Calculated properties

formula	space group	functional	result
Sr<sub>4</sub>SnSe<sub>5</sub>	#79	r2SCAN+rVV10 shifted to the HSE06 gap	refractive index perpendicular to the c axis at 589 nm 2.65; refractive index for 589 nm light polarised parallel to the c-axis 3.07
C<sub>20</sub>H<sub>14</sub>BN	#4	r2SCAN+rVV10 shifted to the HSE06 gap	real part of the refractive index at 589 nm with the electric field 22° off the a axis 1.70; refractive index for 589 nm light polarised parallel to the b-axis 2.08; index of refraction at 589 nm for light polarized 26° from the c-axis 2.73